DFT results

TiTaCu2 [Fm-3m, no. 225] by DFT-r2SCAN -> formation energy 0.09 eV/atom